Calculations on the Mössbauer signal from 151Eu nuclei in Eu-Cd-Tl compound Eu₂CdTl in Fm3̄m with r2SCAN meta-GGA yield a δ(Eu) relative to EuF₃ of -8.1 mm/s, a Eu quadrupole coupling constant of 2.18 mm/s, an EFG tensor eigenvalue V_zz for Eu of 1.73 ×10²¹ V/m² and an EFG asymmetry parameter η at the Eu site of 0.00.
With r2SCAN meta-GGA, we obtain for the Mössbauer signal from 151Eu nuclei in LiEu₂H₄ (lithium europium hydride) in I4/mmm a δ(Eu) relative to EuF₃ of -9.6 mm/s, a Eu quadrupole coupling constant of -2.02 mm/s, an EFG tensor eigenvalue V_zz for Eu of -1.61 ×10²¹ V/m² and an EFG asymmetry parameter η at the Eu site of 0.00.
With r2SCAN meta-GGA, we obtain for the 151Eu Mössbauer spectrum of La3EuO4Cl4 in Pmm2 a δ(Eu) relative to EuF₃ of 0.6 mm/s.